DFT results

triclinic C18H12CuIN6S2 in P-1, triclinic
functional: r²SCAN+rVV10
bulk modulus B0: 12 GPa

monoclinic Eu3(BO3)2 in C2/c, monoclinic
functional: r2SCAN
bulk modulus B0: 87 GPa

orthorhombic HfZrMn3Ge4 in Fmm2, orthorhombic
functional: MACE-MPA-0 (machine-learned potential)
bulk modulus B0: 118 GPa

monoclinic Sn4AsTe2Se in P2/m, monoclinic
functional: r²SCAN+rVV10
bulk modulus B0: 55 GPa

tetragonal MnCo3Ni4Al8 in I4/mmm, tetragonal
functional: rVV10
bulk modulus B0: 166 GPa

monoclinic NiIrCu2 in C2/m, monoclinic
functional: r2SCAN
bulk modulus B0: 227 GPa

tetragonal Fe5Ge in P4/mmm, tetragonal
functional: PET-OMat-S (machine-learned potential)
bulk modulus B0: 133 GPa

InS in P63/mmc
functional: r²SCAN+rVV10
bulk modulus B0: 30 GPa